Within DFT (PBEsol), CuIr (space group P-3m1, no. 164) is found to have a Debye temperature derived from elastic moduli of 367.1 K.
Within DFT (PBEsol), ZnTe (space group R3m, no. 160) is found to have a Debye temperature derived from elastic moduli of 226.0 K. Experiment gives ZnTe (cubic, F-43m) a Debye temperature of 225 K (single crystal).